Computed values

| Compound | Symmetry | Functional | Result |
|---|---|---|---|
| CdPb3S3Se | R3m | r²SCAN+rVV10 | unit cell volume (hexagonal axes, Z = 3) 771.5 Å³ |
| Pr2SeH4 | R-3m | MACE-MPA-0 (machine-learned potential) | unit cell volume (hexagonal axes) 309.2 Å³; number of atoms in the cell 21 |